DFT-HSE06 predicts that Ca2V2O7 (P-1, No. 2) has an electronic contribution to the dielectric constant of 3.57, a refractive index (RI) of 1.89, an optical anisotropy Δn of 0.170, a normal-incidence reflectance below the band gap of 0.095 and an electronic polarizability of 15.9 Å³ per formula unit.
DFT-HSE06 gives YWN3 (Pmc21) an electronic contribution to the dielectric constant of 7.58, a refractive index (RI) of 2.75, an optical anisotropy Δn of 0.234, a normal-incidence reflectance below the band gap of 0.218 and an electronic polarizability of 10.6 Å³ per formula unit.
r2SCANh gives Sr3Ge2O7 (P2_1/c, No. 14) an electronic contribution to the dielectric constant of 2.84, a lowest zone-centre optical mode frequency of 56 cm^-1 and a maximum phonon frequency ω_max at Γ (with NAC) of 843 cm^-1.
r2SCAN+U+rVV10 and HSE06 predicts that ZnMn3O7·3H2O (R-3) has an electronic contribution to the dielectric constant of 4.64, an ionic dielectric constant of 7.10, a refractive index (RI) of 2.15, an optical anisotropy Δn of 0.557, a normal-incidence reflectance below the band gap of 0.134 and an electronic polarizability of 21.8 Å³ per formula unit.
DFT-r2SCAN predicts that Zr3O3N2 (Cm) has an electronic contribution to the dielectric constant of 5.40, an ionic dielectric constant of 13.6, a refractive index (RI) of 2.32, an optical anisotropy Δn of 0.084, a normal-incidence reflectance below the band gap of 0.158 and an electronic polarizability of 16.3 Å³ per formula unit.
r2SCAN+U and HSE06 predicts that Na3Co(CO3)(PO4) (P2_1, No. 4) has an electronic contribution to the dielectric constant of 2.49, an ionic dielectric constant of 4.27, a refractive index (RI) of 1.58, an optical anisotropy Δn of 0.061, a normal-incidence reflectance below the band gap of 0.050 and an electronic polarizability of 11.9 Å³ per formula unit.
r2SCAN and r2SCAN+rVV10 predicts that Sr3SiO (Imma, No. 74) has an electronic contribution to the dielectric constant of 12.3, an ionic dielectric constant of 17.0, a refractive index (RI) of 3.51, an optical anisotropy Δn of 0.089, a normal-incidence reflectance below the band gap of 0.309 and an electronic polarizability of 23.8 Å³ per formula unit.
r2SCAN+U and HSE06 predicts that Ba3Mn2ZrO9 (P63/mmc) has an electronic contribution to the dielectric constant of 4.97, an ionic dielectric constant of 17.3, a refractive index (RI) of 2.23, an optical anisotropy Δn of 0.147, a normal-incidence reflectance below the band gap of 0.145 and an electronic polarizability of 27.2 Å³ per formula unit.
DFT-HSE06 gives AgVF6 (C2/m) an electronic contribution to the dielectric constant of 3.09, a refractive index (RI) of 1.76, an optical anisotropy Δn of 0.103, a normal-incidence reflectance below the band gap of 0.076 and an electronic polarizability of 11.3 Å³ per formula unit.
DFT-r2SCAN gives BaLaGaO4 (P2_12_12_1, No. 19) an electronic contribution to the dielectric constant of 4.04, an ionic dielectric constant of 17.4, a refractive index (RI) of 2.01, an optical anisotropy Δn of 0.027, a normal-incidence reflectance below the band gap of 0.113 and an electronic polarizability of 12.9 Å³ per formula unit.
DFT-r2SCAN gives Ba7Hf(BO3)6 (R-3) an electronic contribution to the dielectric constant of 3.12, an ionic dielectric constant of 9.05, a refractive index (RI) of 1.77, an optical anisotropy Δn of 0.012, a normal-incidence reflectance below the band gap of 0.077 and an electronic polarizability of 47.6 Å³ per formula unit.
DFT-HSE06 predicts that ZnNiAl4O8 (R3m, No. 160) has an electronic contribution to the dielectric constant of 3.23, a refractive index (RI) of 1.80, an optical anisotropy Δn of 0.007, a normal-incidence reflectance below the band gap of 0.081 and an electronic polarizability of 13.5 Å³ per formula unit.
DFT-r2SCAN predicts that Na4Sr(CN2)3 (Im-3m, No. 229) has an electronic contribution to the dielectric constant of 2.97, a frequency of the lowest-lying optical mode of 75 cm^-1, a maximum phonon frequency ω_max at Γ (with NAC) of 2126 cm^-1 and a polar coupling factor 1/ε(∞) − 1/ε(0) of 0.245.
DFT-r2SCAN gives Bi2TiO5 (Cmc2_1, No. 36) an electronic contribution to the dielectric constant of 5.20.
DFT-HSE06 predicts that BaVN2 (Cmce, No. 64) has an electronic contribution to the dielectric constant of 8.31, a refractive index (RI) of 2.88, an optical anisotropy Δn of 0.677, a normal-incidence reflectance below the band gap of 0.235 and an electronic polarizability of 11.2 Å³ per formula unit.
DFT-HSE06 predicts that Ho2HgO4 (C2/m, No. 12) has an electronic contribution to the dielectric constant of 4.16, a refractive index (RI) of 2.04, an optical anisotropy Δn of 0.140, a normal-incidence reflectance below the band gap of 0.117 and an electronic polarizability of 12.5 Å³ per formula unit.